MoBO3 (P63/m) / r2SCAN+U / r2SCAN+U BTE phonon MFP at 50% thermal conductivity accumulation at 300 K: 72.4 nm / Γ_4ph/Γ_total of heat-carrying phonons at 300 K (r2SCAN+U, BTE): 13.9 %
CaNiGe2O6 (C2/c) / r2SCAN+U / r2SCAN+U BTE phonon MFP at 50% thermal conductivity accumulation at 300 K: 27.0 nm / Γ_4ph/Γ_total of heat-carrying phonons at 300 K (r2SCAN+U, BTE): 6.7 % / fraction of bulk lattice thermal conductivity retained at a grain size of 50 nm (300 K, r2SCAN+U): 63.1 %
V3ZnO8 (Iba2) / r2SCAN+U / r2SCAN+U BTE phonon MFP at 50% thermal conductivity accumulation at 300 K: 17.0 nm / Γ_4ph/Γ_total of heat-carrying phonons at 300 K (r2SCAN+U, BTE): 17.0 %
WNiCa2O6 (P21/c) / r2SCAN+U / r2SCAN+U BTE phonon MFP at 50% thermal conductivity accumulation at 300 K: 32.8 nm / Γ_4ph/Γ_total of heat-carrying phonons at 300 K (r2SCAN+U, BTE): 6.4 %
chromium antimonate (I41md) / r2SCAN+U / r2SCAN+U BTE phonon MFP at 50% thermal conductivity accumulation at 300 K: 132.1 nm / Γ_4ph/Γ_total of heat-carrying phonons at 300 K (r2SCAN+U, BTE): 2.4 %